DFT results

[DFT-r2SCAN] Gd₂Pd₂O₇ (space group Imma): net magnetic moment = 0.00 μB per formula unit
[DFT-r2SCAN] KCuF5 (space group Imma): net magnetic moment = 0.00 μB per formula unit
[DFT-r2SCAN] Tl₂TiO₃ (space group Cmcm): net magnetic moment = 0.00 μB per formula unit
[r2SCAN+rVV10] InGaSeS (space group P3̄m1): net magnetic moment = 0.00 μB per formula unit
[DFT-r2SCAN] Sr₂CaNbSb₃O (space group Pnma): net magnetic moment = 0.00 μB per formula unit
[r2SCAN+U] Ba₂MnF₇ (space group Cc): net magnetic moment = 0.00 μB per formula unit
[rev-vdW-DF2] WVSe₃Te (space group P3m1) (remark: another spin order may be lower): net magnetic moment = 0.84 μB per formula unit
[DFT-r2SCAN] GdAlF₆ (space group Fm3̄m): net magnetic moment = 7.00 μB per formula unit
[DFT-r2SCAN] KCrO₂ (space group R3̄m) (remark: not the ground state): net magnetic moment = 3.0 μB per formula unit
[DFT-r2SCAN] Y₂Hf₂O₅Se₂ (space group I4/mmm): net magnetic moment = 0.00 μB per formula unit
[DFT-r2SCAN] Pt₃Cd (space group Pm3̄m): net magnetic moment = 0.00 μB per formula unit
[r2SCAN+U] Ca₄FeO₅ (space group C2/m): net magnetic moment = 0.00 μB per formula unit
[r2SCAN+D3(BJ)] C4H12Br4FeN (space group F-43m) (remark: another spin order may be lower): net magnetic moment = 5.00 μB per formula unit
[DFT-r2SCAN] Sr₂Ca₄La (space group P3m1): net magnetic moment = 0.00 μB per formula unit
[DFT-r2SCAN] BePuO4(OH) (space group C2/c): net magnetic moment = 0.00 μB per formula unit
[DFT-HSE06] AgCu₂MnSe₄ (space group Aem2) (remark: another spin order may be lower): net magnetic moment = 2.00 μB per formula unit
[DFT-r2SCAN] Re2C (space group P63/mmc): net magnetic moment = 0.00 μB per formula unit
[DFT-PBE] CoTa₂ (space group Fm3̄m) (remark: another spin order may be lower): net magnetic moment = 0.81 μB per formula unit
[DFT-r2SCAN] La2AlAs (space group Cmcm): net magnetic moment = 0.00 μB per formula unit
[r2SCAN+U] RbNa₂CeBr₆ (space group R3): net magnetic moment = 1.0 μB per formula unit
[r2SCAN+rVV10] AgRh₂Te₄ (space group C2/m): net magnetic moment = 0.00 μB per formula unit
[DFT-r2SCAN] PbBe4TiO7 (space group F-43m): net magnetic moment = 0.00 μB per formula unit
[r2SCAN+rVV10] orthorhombic perovskite SrHfO₃ (space group Pnma): net magnetic moment = 0.00 μB per formula unit
[DFT-r2SCAN] Fe₂Co (space group I4/mmm): net magnetic moment = 7.42 μB per formula unit